Calculated properties

With DFT (r2SCAN), we obtain for La3IrGa3Ge2 [P-62m] an absorption of a small sphere in water (400 to 700 nm) of 10 μm²/μm³ and an absorption of a small sphere in water (700 to 1350 nm) of 3.1 μm²/μm³.
With DFT (r2SCAN), we obtain for cubic GaZnPtRh [F-43m, #216] an absorption of a small sphere in water (400 to 700 nm) of 19 μm²/μm³ and an absorption of a small sphere in water (700 to 1350 nm) of 7.6 μm²/μm³.
With r2SCAN+rVV10, we obtain for monoclinic Bi<sub>4</sub>SnIn<sub>3</sub> [C2/m, #12] an absorption of a small sphere in water (400 to 700 nm) of 9.8 μm²/μm³ and an absorption of a small sphere in water (700 to 1350 nm) of 2.3 μm²/μm³.
Calculations on tetragonal Ag<sub>3</sub>Mg<sub>2</sub>Ca [P4/mmm, #123] with DFT (r2SCAN) yield an absorption of a small sphere in water (400 to 700 nm) of 21 μm²/μm³ and an absorption of a small sphere in water (700 to 1350 nm) of 2.5 μm²/μm³.
With DFT (r2SCAN), we obtain for tetragonal Ga<sub>3</sub>Ir<sub>4</sub>La<sub>2</sub>Sb [P-4m2, #115] an absorption of a small sphere in water (400 to 700 nm) of 16 μm²/μm³ and an absorption of a small sphere in water (700 to 1350 nm) of 4.6 μm²/μm³.
Calculations on EuPuF6 [R-3m] with r2SCAN+U yield an absorption of a small sphere in water (400 to 700 nm) of 1.0 μm²/μm³ and an absorption of a small sphere in water (700 to 1350 nm) of 0.53 μm²/μm³.
With DFT (r2SCAN), we obtain for orthorhombic Ga<sub>4</sub>CoMg [Pmma, #51] an absorption of a small sphere in water (400 to 700 nm) of 8.1 μm²/μm³ and an absorption of a small sphere in water (700 to 1350 nm) of 3.2 μm²/μm³.
Calculations on trigonal In<sub>2</sub>Pd<sub>3</sub>Y [P-3m1, #164] with DFT (r2SCAN) yield an absorption of a small sphere in water (400 to 700 nm) of 26 μm²/μm³ and an absorption of a small sphere in water (700 to 1350 nm) of 4.9 μm²/μm³.
Calculations on monoclinic Sc<sub>5</sub>O<sub>6</sub> [C2/m, #12] with DFT (r2SCAN) yield an absorption of a small sphere in water (400 to 700 nm) of 63 μm²/μm³ and an absorption of a small sphere in water (700 to 1350 nm) of 8.2 μm²/μm³.
Calculations on tetragonal GaCo<sub>2</sub> [I4/mmm, #139] with DFT (r2SCAN) yield an absorption of a small sphere in water (400 to 700 nm) of 22 μm²/μm³ and an absorption of a small sphere in water (700 to 1350 nm) of 6.2 μm²/μm³.
With DFT (r2SCAN), we obtain for ScMg2Zn [Cmcm] an absorption of a small sphere in water (400 to 700 nm) of 20 μm²/μm³ and an absorption of a small sphere in water (700 to 1350 nm) of 5.2 μm²/μm³.
With DFT (r2SCAN), we obtain for Sc2AlN [P63/mmc] an absorption of a small sphere in water (400 to 700 nm) of 22 μm²/μm³ and an absorption of a small sphere in water (700 to 1350 nm) of 7.5 μm²/μm³.